Calculations on KSnAs (P63mc) (temperature: 600, doping: 20) with scattering in proportion to the density of states in r²SCAN with spin-orbit coupling yield a thermoelectric power for 10²⁰ electrons/cm³ at 600 K assuming a relaxation time inversely proportional to the density of states of 20 uV/K and a Seebeck coefficient at 600 K and a hole concentration of 10²⁰ cm⁻³ (scattering rate proportional to the DOS) of 109 uV/K.